Computed values

## K₂PdAs₂ [Cmcm]
HSEsol results
cell volume: 552.0 Å³
number of atoms in the cell: 20
volume per atom: 27.60 Å³

## Sr₃La₂Ge₄ [P2₁/c]
r²SCAN results
conventional cell volume: 540.0 Å³
number of formula units Z: 2
volume per atom: 30.00 Å³